First-principles data

r2SCAN+rVV10 run on Y₆Bi₃Sb₂Se in C2/m, #12 finished: Y 4d PDOS per atom integrated over occupied states = 2.0, Bi 6s PDOS per atom integrated over occupied states = 1.6, bismuth 6s band centre (filled states only, Fermi level at zero) = -11.21 eV, Bi 6p PDOS per atom integrated over occupied states = 3.9, bismuth 6p band centre (filled states only, Fermi level at zero) = -2.63 eV, Sb 5s PDOS per atom integrated over occupied states = 1.5
r2SCAN meta-GGA run on La₂PdAu₃Ge₄ in P4mm, #99 finished: Au 5d PDOS per atom integrated over occupied states = 9.5, gold 5d band centre (filled states only, Fermi level at zero) = -5.21 eV, Ge 4s PDOS per atom integrated over occupied states = 1.5, germanium 4s band centre (filled states only, Fermi level at zero) = -8.74 eV, Ge 4p PDOS per atom integrated over occupied states = 2.9, germanium 4p band centre (filled states only, Fermi level at zero) = -3.35 eV
r2SCAN meta-GGA run on HfZrZnAl in I4̄m2, #119 finished: Hf 5d PDOS per atom integrated over occupied states = 3.3, hafnium 5d band centre (filled states only, Fermi level at zero) = -1.88 eV, Zr 4d PDOS per atom integrated over occupied states = 3.4, zirconium 4d band centre (filled states only, Fermi level at zero) = -1.79 eV, Zn 3d PDOS per atom integrated over occupied states = 9.9, zinc 3d band centre (filled states only, Fermi level at zero) = -7.29 eV
r2SCAN+U run on FeHfSbO₆ in P4₂nm, #102 finished: Sb 5p PDOS per atom integrated over occupied states = 1.0, occupied Sb 5p band centre relative to the VBM = -4.84 eV, O 2p PDOS per atom integrated over occupied states = 5.1, occupied O 2p band centre relative to the VBM = -2.59 eV
r2SCAN meta-GGA run on La₆Mg₂FeCo in R3m, #160 finished: Co 3d PDOS per atom integrated over occupied states = 7.9, cobalt 3d band centre (filled states only, Fermi level at zero) = -2.09 eV
r2SCAN meta-GGA run on La₃Ge₆N₁₁ in P4bm, #100 finished: Ge 4p PDOS per atom integrated over occupied states = 1.2, occupied Ge 4p band centre relative to the VBM = -4.08 eV, N 2p PDOS per atom integrated over occupied states = 4.3, occupied N 2p band centre relative to the VBM = -2.37 eV
r2SCAN+rVV10 run on Sr₂CuAuSb₂ in P6̄m2, #187 finished: Sb 5p PDOS per atom integrated over occupied states = 4.5, antimony 5p band centre (filled states only, Fermi level at zero) = -3.15 eV
r2SCAN meta-GGA run on Sr₂CuAu₆Sn in C2/m, #12 finished: Cu 3d PDOS per atom integrated over occupied states = 9.8, copper 3d band centre (filled states only, Fermi level at zero) = -2.59 eV, Au 5d PDOS per atom integrated over occupied states = 9.8, gold 5d band centre (filled states only, Fermi level at zero) = -4.60 eV, Sn 5s PDOS per atom integrated over occupied states = 1.6, tin 5s band centre (filled states only, Fermi level at zero) = -7.65 eV
r2SCAN meta-GGA run on La₂Ni₃OsSi₄ in P4̄m2, #115 finished: La 5d PDOS per atom integrated over occupied states = 2.4, lanthanum 5d band centre (filled states only, Fermi level at zero) = -3.01 eV, La 4f PDOS per atom integrated over occupied states = 0.2, lanthanum 4f band centre (filled states only, Fermi level at zero) = -2.07 eV, Ni 3d PDOS per atom integrated over occupied states = 8.8, nickel 3d band centre (filled states only, Fermi level at zero) = -2.31 eV
r2SCAN+rVV10 run on LiPaSnS4 in Imma finished: S 3p PDOS per atom integrated over occupied states = 4.5, occupied S 3p band centre relative to the VBM = -2.92 eV
r2SCAN meta-GGA run on V₂Ni₉Ga in P4/mmm, #123 finished: Ga 4p PDOS per atom integrated over occupied states = 2.6, gallium 4p band centre (filled states only, Fermi level at zero) = -4.56 eV
r2SCAN+rVV10 run on C₁₅H₁₂Cl₄N₄S₄ in C2/c, #15 finished: S 3p PDOS per atom integrated over occupied states = 3.3, occupied S 3p band centre relative to the VBM = -4.53 eV, Cl 3p PDOS per atom integrated over occupied states = 5.4, occupied Cl 3p band centre relative to the VBM = -1.71 eV
r2SCAN meta-GGA run on K₂MgNpO₆ in Fm3̄m, #225 finished: K 3p PDOS per atom integrated over occupied states = 6.0, potassium 3p band centre (filled states only, Fermi level at zero) = -11.38 eV, Np 6d PDOS per atom integrated over occupied states = 1.8, neptunium 6d band centre (filled states only, Fermi level at zero) = -3.28 eV, Np 5f PDOS per atom integrated over occupied states = 3.6, neptunium 5f band centre (filled states only, Fermi level at zero) = -2.28 eV
r2SCAN meta-GGA run on Hf6Co23 in Fm-3m finished: Hf 5d PDOS per atom integrated over occupied states = 3.2, hafnium 5d band centre (filled states only, Fermi level at zero) = -2.57 eV, Co 3d PDOS per atom integrated over occupied states = 7.8, cobalt 3d band centre (filled states only, Fermi level at zero) = -2.80 eV
r2SCAN meta-GGA run on Cu₂NiSi in P4/mmm, #123 finished: Cu 3d PDOS per atom integrated over occupied states = 9.7, copper 3d band centre (filled states only, Fermi level at zero) = -3.68 eV, Ni 3d PDOS per atom integrated over occupied states = 8.9, nickel 3d band centre (filled states only, Fermi level at zero) = -2.13 eV, Si 3p PDOS per atom integrated over occupied states = 3.2, silicon 3p band centre (filled states only, Fermi level at zero) = -4.81 eV
r2SCAN meta-GGA run on NiAg2Au8 in C2/m finished: Ni 3d PDOS per atom integrated over occupied states = 9.0, nickel 3d band centre (filled states only, Fermi level at zero) = -0.96 eV, Ag 4d PDOS per atom integrated over occupied states = 9.9, silver 4d band centre (filled states only, Fermi level at zero) = -4.62 eV, Au 5d PDOS per atom integrated over occupied states = 9.8, gold 5d band centre (filled states only, Fermi level at zero) = -4.37 eV
r2SCAN meta-GGA run on Sr₃Mg₇Zn₄ in C2/m, #12 finished: Zn 3d PDOS per atom integrated over occupied states = 10, zinc 3d band centre (filled states only, Fermi level at zero) = -7.28 eV
r2SCAN meta-GGA run on Na₃PSe₃S in R3c, #161 finished: P 3p PDOS per atom integrated over occupied states = 2.9, Se 4p PDOS per atom integrated over occupied states = 4.8, occupied Se 4p band centre relative to the VBM = -2.02 eV, S 3p PDOS per atom integrated over occupied states = 4.8, occupied S 3p band centre relative to the VBM = -2.47 eV
r2SCAN meta-GGA run on AgCu₂MnS₄ in I4̄2m, #121 finished: S 3p PDOS per atom integrated over occupied states = 4.8, sulfur 3p band centre (filled states only, Fermi level at zero) = -3.49 eV
r2SCAN meta-GGA run on Rh₂SbTe₃ in Pm, #6 finished: Rh 4d PDOS per atom integrated over occupied states = 8.3, rhodium 4d band centre (filled states only, Fermi level at zero) = -3.27 eV, Sb 5s PDOS per atom integrated over occupied states = 1.7, antimony 5s band centre (filled states only, Fermi level at zero) = -9.88 eV, Sb 5p PDOS per atom integrated over occupied states = 3.1, antimony 5p band centre (filled states only, Fermi level at zero) = -3.79 eV
r2SCAN meta-GGA run on V₁₂Pt₃As in Pmmm, #47 finished: As 4p PDOS per atom integrated over occupied states = 3.8, arsenic 4p band centre (filled states only, Fermi level at zero) = -5.08 eV
r2SCAN meta-GGA run on La₉Sn₃C₂ in P3̄m1, #164 finished: Sn 5p PDOS per atom integrated over occupied states = 3.0, tin 5p band centre (filled states only, Fermi level at zero) = -1.88 eV, C 2p PDOS per atom integrated over occupied states = 2.9, carbon 2p band centre (filled states only, Fermi level at zero) = -2.33 eV
r2SCAN+U run on VP₂O₆ in C2/c, #15 finished: V 3d PDOS per atom integrated over occupied states = 3.5, occupied V 3d band centre relative to the VBM = -0.78 eV, P 3p PDOS per atom integrated over occupied states = 0.9, occupied P 3p band centre relative to the VBM = -8.33 eV, O 2p PDOS per atom integrated over occupied states = 4.8, occupied O 2p band centre relative to the VBM = -6.10 eV
r2SCAN+rVV10 run on C₁₁H₁₉Cl₂FeN₂PS in P1̄, #2 finished: C 2p PDOS per atom integrated over occupied states = 2.8, occupied C 2p band centre relative to the VBM = -6.16 eV, P 3p PDOS per atom integrated over occupied states = 1.8, occupied P 3p band centre relative to the VBM = -6.45 eV, S 3p PDOS per atom integrated over occupied states = 4.6, occupied S 3p band centre relative to the VBM = -3.45 eV